DFT results

Crystal  Space group  Theory  Result  experiment
SrInGaF6  P312  DFT (r2SCAN)  energy above hull 114 meV/atom; cohesive energy 4.40 eV/atom; density 3.91 g/cm³  -
Cs3NbF8  P63mc  DFT (r2SCAN)  energy above hull 0.0 meV/atom; cohesive energy 4.60 eV/atom; density 4.44 g/cm³  -
orthorhombic KNaSnF6  Pna21, No. 33  DFT (r2SCAN)  energy above hull 0.0 meV/atom; cohesive energy 4.13 eV/atom; density 3.43 g/cm³; formation energy with spin-orbit coupling -2.965 eV/atom  -
triclinic KPbHF6  P1, No. 1  DFT (r2SCAN)  energy above hull 47 meV/atom; cohesive energy 3.48 eV/atom; density 4.39 g/cm³; formation energy with spin-orbit coupling -2.193 eV/atom  -
C8H9BCuF6N4  P4/nbm  r2SCAN+rVV10  energy above hull 228 meV/atom; cohesive energy 4.82 eV/atom; density 1.93 g/cm³  -
monoclinic K2NHS2O6  C2/c, No. 15  DFT (r2SCAN)  energy above hull 55 meV/atom; cohesive energy 4.16 eV/atom; density 2.52 g/cm³  density 2.515 g/cm³
BaMg2ZnSe4  Cmcm  r2SCAN+rVV10  energy above hull 77 meV/atom; cohesive energy 3.77 eV/atom; density 4.90 g/cm³  -
monoclinic SrSc2Si3O10  P21/m, No. 11  DFT (r2SCAN)  energy above hull 0.0 meV/atom; cohesive energy 6.66 eV/atom; density 3.63 g/cm³  -
tetragonal Li2HgCl4  P-42m, No. 111  r2SCAN+rVV10  energy above hull 55 meV/atom; cohesive energy 2.84 eV/atom; density 3.55 g/cm³; formation energy with spin-orbit coupling -1.520 eV/atom  -
MgCoF6  P-31c  r2SCAN+U  energy above hull 11 meV/atom; density 3.75 g/cm³  -
KSc(C2O4)2·2H2O  P6222  r2SCAN+rVV10  energy above hull 62 meV/atom; cohesive energy 5.31 eV/atom; density 1.92 g/cm³  -
rhombohedral Tl2PbNp3S8  R3m, No. 160  r2SCAN+rVV10  energy above hull 109 meV/atom; cohesive energy 4.66 eV/atom; density 6.18 g/cm³; formation energy with spin-orbit coupling -1.253 eV/atom  -
monoclinic C6H8N2OS  P21/c, No. 14  r2SCAN+rVV10  energy above hull 204 meV/atom; cohesive energy 4.63 eV/atom; density 1.45 g/cm³  -
triclinic Tl2AcMnO6  P1, No. 1  DFT (r2SCAN)  energy above hull 195 meV/atom; cohesive energy 4.53 eV/atom; density 8.73 g/cm³; formation energy with spin-orbit coupling -1.717 eV/atom  -
monoclinic C7H3BrFNO3  P21, No. 4  r2SCAN+rVV10  energy above hull 501 meV/atom; cohesive energy 5.01 eV/atom; density 2.17 g/cm³  -
orthorhombic CsZnScTe3  Cmcm, No. 63  r2SCAN+rVV10  energy above hull 0.0 meV/atom; cohesive energy 3.56 eV/atom; density 5.19 g/cm³; formation energy with spin-orbit coupling -1.192 eV/atom  -
triclinic C15H9BrClN2O3Re  P-1, No. 2  r2SCAN+rVV10  energy above hull 268 meV/atom; cohesive energy 5.39 eV/atom; density 2.44 g/cm³; formation energy with spin-orbit coupling -0.214 eV/atom  -
SrMg3SnN4  Cm  DFT (r2SCAN)  energy above hull 34 meV/atom; cohesive energy 4.00 eV/atom; density 4.38 g/cm³; formation energy with spin-orbit coupling -0.742 eV/atom  -
triclinic C7H12N2O2  P-1, No. 2  r2SCAN+rVV10  energy above hull 120 meV/atom; cohesive energy 4.55 eV/atom; density 1.42 g/cm³  -
alpha-BaZn2As2  Pnma, No. 62  DFT (r2SCAN)  energy above hull 0.0 meV/atom; cohesive energy 2.98 eV/atom; density 5.99 g/cm³  -
monoclinic YCrCl6  C2, No. 5  r2SCAN+U+rVV10  energy above hull 33 meV/atom; density 2.84 g/cm³  -
triclinic C11H16BrClNOPt  P-1, No. 2  r2SCAN+rVV10  energy above hull 197 meV/atom; cohesive energy 4.49 eV/atom; density 2.51 g/cm³; formation energy with spin-orbit coupling -0.154 eV/atom  -
trigonal Ba2TeI2  P-3m1, No. 164  r2SCAN+rVV10  energy above hull 61 meV/atom; cohesive energy 4.01 eV/atom; density 4.61 g/cm³; formation energy with spin-orbit coupling -2.029 eV/atom  -
VO2(M2)  -  r2SCAN+U  energy above hull 9 meV/atom; density 4.65 g/cm³  density 4.05 g/cm³ (VO2(B))